With r²SCAN, we obtain for tetragonal YNi4Ge2 in P42/mnm a nearest-neighbour Ni–Ge distance of 2.38 angstrom and a nearest-neighbour Y–Ge distance of 2.86 angstrom.

Calculations on hexagonal Ca3CuGa3Si2 in P-62m with r²SCAN yield a magnitude of e²qQ/h at the Cu site of 4.51 MHz, a highest zero-field quadrupole resonance frequency of the Cu nuclei of 2.25 MHz, an electric field gradient (EFG) V_zz at gallium nuclei of -4.52 ×10²¹ V/m², an asymmetry parameter of the electric field gradient at Ga of 0.15, a magnitude of e²qQ/h at the Ga site of 18.7 MHz and a highest zero-field quadrupole resonance frequency of the Ga nuclei of 9.37 MHz.

With r2SCAN+U+rVV10 shifted to the HSE06 gap, we obtain for Fr4CoO4 in C2/m a refractive index in the long-wavelength limit of 2.05, a high-frequency relative permittivity of 4.20, a refractive index at 589 nm of 2.17, a long-wavelength birefringence of 0.289, a Δn(589 nm) of 0.407 and a lowest photon energy with direct absorption coefficient α_dir ≥ 1 μm⁻¹ of 2.89 eV.

With r²SCAN, we obtain for monoclinic Zr2PtGe2 in C2/m a stiffness coefficient c11 of 272 GPa, a stiffness coefficient c12 of 132 GPa, a stiffness coefficient c13 of 90.0 GPa, a stiffness coefficient c22 of 225 GPa, a stiffness coefficient c23 of 124 GPa and a stiffness coefficient c33 of 225 GPa.

With HSE06, we obtain for S 2p3/2 core electrons in trigonal CBTS in P3121 a BE relative to the VBM of 160.94 eV.

With r²SCAN, we obtain for monoclinic ordered CaZr0.5Ti0.5As2 in P2/m a shear modulus of 49.3 GPa, a Young's modulus of 122 GPa, a negative ratio of transverse to axial strain of 0.24, a ρ_calc of 4.86 g/cm³, a modulus of hydrostatic compression of 77.0 GPa and a Ranganathan–Ostoja-Starzewski anisotropy index of 0.77.

Calculations on monoclinic La4CoSb in P21/m with r²SCAN yield a Fermi-level DOS projected onto La 5d orbitals (per eV per La atom) of 0.70, a Fermi-level DOS projected onto La 4f orbitals (per eV per La atom) of 0.070, a Fermi-level DOS projected onto Co 3d orbitals (per eV per Co atom) of 0.31, a Fermi-level DOS projected onto Sb 5s orbitals (per eV per Sb atom) of 0.015 and a Fermi-level DOS projected onto Sb 5p orbitals (per eV per Sb atom) of 0.12.

With r²SCAN, we obtain for trigonal ordered CuGa0.5Al0.5O2 in P-3m1 a bulk modulus of 181 GPa.

With HSE06, we obtain for SrVZnF6 in P312 an enthalpy of formation of -3.27 eV atom⁻¹.

With r²SCAN, we obtain for the (001) surface plane of tetragonal DyBi2O4Cl in P4/mmm a γ_surf of 0.38 J/m².

Calculations on orthorhombic Rh3Zn5 in Cmmm with r²SCAN yield a shear modulus of 46 GPa and a Young's modulus of 127 GPa.

Experimentally, SrSnO3 (perovskite, Pnma) has an optical gap of 4.06 eV. Calculations on tetragonal strontium stannate in I4/mcm with DD-r2SCANH yield a computed E_gap of 4.53 eV.